compound & symmetry & method & remark & result \\
\hline
VTe$_3$ & P2$_1$/m & HSE06+D3(BJ) & other calculations of this phase find no net moment & magnetic moment per formula unit 0.84 μB \\
WRe$_3$S$_6$Te$_2$ & P3m1 & HSE12s & another spin order may be lower & magnetic moment per formula unit 0.94 μB \\
PbVF$_6$ & P$\bar{1}$ & r2SCAN+U & - & net magnetic moment 1.00 μB per formula unit \\
Pd48AlP15 & Cm & r2SCAN & - & total magnetic moment 0.00 μB/formula unit \\
Nd4AlSe3 & I4/mmm & r2SCAN+rVV10 & 4f moments left out & magnetic moment per formula unit 0.00 μB \\
Ag$_2$NiGaF$_7$ weberite & - & r2SCAN+U & - & net magnetic moment 0.00 μB per formula unit \\
Gd4Te7 & P-4m2 & r2SCAN+rVV10 & the magnetic order is undecided & net moment 0.00 μB/formula unit \\
W$_3$Se$_2$S$_4$ & P$\bar{3}$m1 & r2SCAN+D4 & - & net moment per formula unit 0.00 μB \\
CaPd5 & P4/mmm & r2SCAN & the magnetic order is undecided & magnetic moment 0.62 μB per formula unit \\
SrTc$_4$As$_2$ & Cmmm & r2SCAN & - & magnetic moment per formula unit 0.00 μB \\
MnV$_4$N$_5$ & C2 & r2SCAN & - & magnetic moment 1.78 μB per formula unit \\
RbMn2TcN4 & I-42m & r2SCAN+rVV10 & - & magnetic moment 0.00 μB per formula unit \\
Sm2Mn3Sb4S12 & C2/m & PBE+U & in its own antiferromagnetic order; 4f moments left out & net magnetic moment 0.00 μB per formula unit \\
Ba$_4$PbBiO$_8$ & Cmmm & r2SCAN & - & total magnetic moment 0.00 μB/formula unit \\
Sc$_6$O$_5$ & C2/m & r2SCAN & - & total magnetic moment 0.00 μB per formula unit \\
CrAu$_2$Pd & P4/mmm & r2SCAN & other calculations of this phase find no net moment & total spin moment 4.28 μB/formula unit \\
NaHgCrF6 & P42nm & r2SCAN & another spin order may be lower & net moment 3.00 μB/formula unit \\
Sr$_2$Ti$_{13}$O$_{22}$ & C2 & r2SCAN+U & - & total magnetic moment 0.00 μB/formula unit \\
Sc$_4$FeAg & C2/c & r2SCAN & - & net moment 0.00 μB/formula unit \\
EuSn2Br6 & R-3m & r2SCAN+rVV10 & - & net moment per formula unit 6.99 μB \\
Pt$_{12}$Ni$_2$Ru & I4/m & BEEF-vdW & another spin order may be lower & net moment 3.59 μB/formula unit \\
NaBS$_2$O$_8$ & P1 & r2SCAN & - & net moment 0.00 μB/formula unit \\
K$_2$SrBr$_4$ & Pbam & r2SCAN & - & net moment 0.00 μB/formula unit \\
CrSeCl & Pmmn & r2SCAN+rVV10 & the magnetic order is undecided & magnetic moment per formula unit 3.0 μB \\